| Formula | Symmetry | Method | Result |
|---|---|---|---|
| triclinic C22H28N4O6 | P-1, No. 2 | r²SCAN+rVV10 shifted to the HSE06 gap | RI (long-wavelength limit) 1.70; high-frequency dielectric constant ε∞ 2.88; refractive index at a wavelength of 589 nm 1.73; long-wavelength birefringence 0.257; birefringence at a wavelength of 589 nm 0.281; Abbe number 33 |
| orthorhombic La2LiRbSe4 | Cmcm, No. 63 | r²SCAN+rVV10 shifted to the HSE06 gap | RI (long-wavelength limit) 2.32; high-frequency dielectric constant ε∞ 5.38; refractive index at a wavelength of 589 nm 2.49; long-wavelength birefringence 0.046; birefringence at a wavelength of 589 nm 0.062; lowest photon energy with direct absorption coefficient α_dir ≥ 1 μm⁻¹ 2.87 eV |
| Ag3BrCl4 | Cc | r²SCAN+rVV10 shifted to the HSE06 gap | RI (long-wavelength limit) 4.78; high-frequency dielectric constant ε∞ 22.9; refractive index at a wavelength of 589 nm 1.43; long-wavelength birefringence 2.726; birefringence at a wavelength of 589 nm 0.312; lowest photon energy with direct absorption coefficient α_dir ≥ 1 μm⁻¹ 0.50 eV |
| rhombohedral BiLaCaTe | R3m, No. 160 | r²SCAN+rVV10 shifted to the HSE06 gap | RI (long-wavelength limit) 3.20; high-frequency dielectric constant ε∞ 10.3; refractive index at a wavelength of 589 nm 3.86; long-wavelength birefringence 0.095; birefringence at a wavelength of 589 nm 0.156; lowest photon energy with direct absorption coefficient α_dir ≥ 1 μm⁻¹ 1.38 eV |
| rhombohedral PuAc3Cs3S8 | R-3m, No. 166 | r²SCAN+rVV10 shifted to the HSE06 gap | RI (long-wavelength limit) 2.05; high-frequency dielectric constant ε∞ 4.21; refractive index at a wavelength of 589 nm 2.19; long-wavelength birefringence 0.136; birefringence at a wavelength of 589 nm 0.230; lowest photon energy with direct absorption coefficient α_dir ≥ 1 μm⁻¹ 2.19 eV |
| orthorhombic AlNiS2 | I212121, No. 24 | r²SCAN shifted to the HSE06 gap | RI (long-wavelength limit) 2.92; high-frequency dielectric constant ε∞ 8.51; refractive index at a wavelength of 589 nm 4.94; long-wavelength birefringence 0.492; birefringence at a wavelength of 589 nm 2.656; lowest photon energy with direct absorption coefficient α_dir ≥ 1 μm⁻¹ 2.05 eV |
| tetragonal CeSr2N2Cl2 | I4/mmm, No. 139 | r²SCAN shifted to the HSE06 gap | RI (long-wavelength limit) 2.16; high-frequency dielectric constant ε∞ 4.69; refractive index at a wavelength of 589 nm 2.28; long-wavelength birefringence 0.326; birefringence at a wavelength of 589 nm 0.422; lowest photon energy with direct absorption coefficient α_dir ≥ 1 μm⁻¹ 3.02 eV |
| AcPdTaO6 | P-31c | r²SCAN shifted to the HSE06 gap | RI (long-wavelength limit) 2.20; high-frequency dielectric constant ε∞ 4.84; refractive index at a wavelength of 589 nm 2.30; long-wavelength birefringence 0.133; birefringence at a wavelength of 589 nm 0.163; Abbe number 16 |
| orthorhombic GaScSr2O5 | Cmc21, No. 36 | r²SCAN shifted to the HSE06 gap | RI (long-wavelength limit) 1.88; high-frequency dielectric constant ε∞ 3.52; refractive index at a wavelength of 589 nm 1.91; long-wavelength birefringence 0.045; birefringence at a wavelength of 589 nm 0.048; Abbe number 41 |
| monoclinic TiLaRbS4 | P21/m, No. 11 | r²SCAN+rVV10 shifted to the HSE06 gap | RI (long-wavelength limit) 2.26; high-frequency dielectric constant ε∞ 5.12; refractive index at a wavelength of 589 nm 2.41; long-wavelength birefringence 0.129; birefringence at a wavelength of 589 nm 0.165; Abbe number 11 |
| orthorhombic silicon disulfide | - | r²SCAN+rVV10 shifted to the HSE06 gap | RI (long-wavelength limit) 2.07; high-frequency dielectric constant ε∞ 4.30; refractive index at a wavelength of 589 nm 2.13; long-wavelength birefringence 0.198; birefringence at a wavelength of 589 nm 0.215; Abbe number 27 |
| hexagonal CuCaAs | P63/mmc, No. 194 | r²SCAN shifted to the HSE06 gap | RI (long-wavelength limit) 3.44; high-frequency dielectric constant ε∞ 11.8; refractive index at a wavelength of 589 nm 4.65; long-wavelength birefringence 0.372; birefringence at a wavelength of 589 nm 0.110; lowest photon energy with direct absorption coefficient α_dir ≥ 1 μm⁻¹ 1.34 eV |
| monoclinic C5H12N2O | C2/c, No. 15 | r²SCAN+rVV10 shifted to the HSE06 gap | RI (long-wavelength limit) 1.61; high-frequency dielectric constant ε∞ 2.59; refractive index at a wavelength of 589 nm 1.63; long-wavelength birefringence 0.136; birefringence at a wavelength of 589 nm 0.147; Abbe number 52 |
| cubic thorium pyrophosphate | - | r²SCAN shifted to the HSE06 gap | RI (long-wavelength limit) 1.54; high-frequency dielectric constant ε∞ 2.37; refractive index at a wavelength of 589 nm 1.55; Abbe number 64; lowest photon energy with direct absorption coefficient α_dir ≥ 1 μm⁻¹ 7.64 eV; calculated onset energy in excess of the band gap Eg 0.29 eV |
| hexagonal Zn3YN3 | P63/mmc, No. 194 | r²SCAN shifted to the HSE06 gap | RI (long-wavelength limit) 2.54; high-frequency dielectric constant ε∞ 6.44; refractive index at a wavelength of 589 nm 2.73; long-wavelength birefringence 0.012; birefringence at a wavelength of 589 nm 0.060; lowest photon energy with direct absorption coefficient α_dir ≥ 1 μm⁻¹ 1.87 eV |
| C13H13ClN2O | P-1 | r²SCAN+rVV10 shifted to the HSE06 gap | RI (long-wavelength limit) 1.99; high-frequency dielectric constant ε∞ 3.96; refractive index at a wavelength of 589 nm 2.19; long-wavelength birefringence 0.711; birefringence at a wavelength of 589 nm 0.966; lowest photon energy with direct absorption coefficient α_dir ≥ 1 μm⁻¹ 2.54 eV |